| compound | functional | result |
|---|---|---|
| AgCd2GaS4(010)/AgAuF4(112) stack | r²SCAN+rVV10 with HSE06 band edges | VBM of AgCd2GaS4 relative to AgAuF4 1.15 eV; CBM of AgCd2GaS4 relative to AgAuF4 1.07 eV |
| Fm-3m MgSe(100) on Fm-3m LaN(100) | r²SCAN+rVV10 with HSE06 band edges | VBM of MgSe relative to LaN 0.501 eV; CBM of MgSe relative to LaN 2.40 eV |
| BeS(110)/RuAs2(010) stack, lattice match 2 | r²SCAN+rVV10 with HSE06 band edges | VBM of BeS relative to RuAs2 -1.49 eV; CBM of BeS relative to RuAs2 1.59 eV |
| rhombohedral GeTe(11-20)/Xe(110) stack | r²SCAN+rVV10 with HSE06 band edges | VBM of GeTe relative to Xe 3.57 eV; CBM of GeTe relative to Xe -2.70 eV |
| Fm-3m NaCl(100) on P42/mnm SnO2(100), fit 2 | r²SCAN+rVV10 with HSE06 band edges | VBM of NaCl relative to SnO2 0.548 eV; CBM of NaCl relative to SnO2 4.38 eV |
| CaGe2O5(010)/Ta2O5(110) stack, lattice match 2 | r²SCAN+rVV10 with HSE06 band edges | VBM of CaGe2O5 relative to Ta2O5 0.0303 eV; CBM of CaGe2O5 relative to Ta2O5 0.0136 eV |
| C2/c Lu2SiO5(10-1) on P42/mnm TiO2(110) | r²SCAN+rVV10 with HSE06 band edges | VBM of Lu2SiO5 relative to TiO2 -0.883 eV; CBM of Lu2SiO5 relative to TiO2 2.26 eV |
| ZnSnF6(01-12)/SiC(110) (F-43m) stack | r²SCAN+rVV10 with HSE06 band edges | VBM of ZnSnF6 relative to SiC -5.05 eV; CBM of ZnSnF6 relative to SiC -0.95 eV |